When Sr4NiTaO8 in Imma is calculated with r2SCAN+U (remark: the magnetic order is undecided), the net magnetization is 0.07 Bohr magnetons per atom. When rhombohedral Tl2HfAs2O6 in R-3m is calculated with HSE, the net magnetization is 0.00 Bohr magnetons per atom. When orthorhombic Cs2MoSe4 in Pnma is calculated with r2SCAN+rVV10, the net magnetization is 0.00 Bohr magnetons per atom. We ran r²SCAN on tetragonal LaRhSi3 in I4mm and found that its net magnetization is 0.00 Bohr magnetons per atom. When monoclinic NaPt2AlO6 in C2 is calculated with r2SCAN+rVV10, the net magnetization is 0.00 Bohr magnetons per atom. We ran r²SCAN on Sc2NiB2 in P-6m2 and found that its net magnetization is 0.00 Bohr magnetons per atom. When tetragonal Li2AuI3 in P-421m is calculated with r2SCAN+rVV10, the net magnetization is 0.00 Bohr magnetons per atom. We ran r2SCAN+rVV10 on NbI3 in P63/mcm and found that its net magnetization is 0.41 Bohr magnetons per atom.